Computed values

* monoclinic Tl₂Sr₂US₆ [C2/m, no. 12]: DFT-HSE06 calculated energy gap 2.2 eV
* monoclinic Li₂HgSiO₄ [Pc, no. 7]: DD-RSH-CAM with spin-orbit coupling calculated energy gap 4.8 eV
* tetragonal SrPtSn₂Ge [I4mm, no. 107]: HSEsol calculated energy gap 0.0 eV
* rhombohedral MgPdF₆ [R-3, no. 148]: DFT-r2SCAN calculated energy gap 2.5 eV